Calculated properties

At the r2SCAN level, Ti4MoC3N2 in P63/mmc, #194 shows a bulk modulus of 295 GPa.

According to r2SCAN, ZrTi2As in Cmcm has a bulk modulus of 137 GPa.

According to r2SCAN, La2NiRh4Sb3 in P-4m2, #115 has a bulk modulus of 127 GPa.

According to r2SCAN, Ca3Ta4O12F2 in R-3m has a bulk modulus of 144 GPa.

According to r2SCAN, LaSc2Mg in Immm, #71 has a bulk modulus of 40 GPa.

At the r²SCAN+U level, MnTi4(PO4)6 in R-3 shows a bulk modulus of 116 GPa.

According to r²SCAN+rVV10, C6H14ClNO6 in P21 has a bulk modulus of 14 GPa.

According to r2SCAN, Th2Ga in I4/mcm has a bulk modulus of 73 GPa.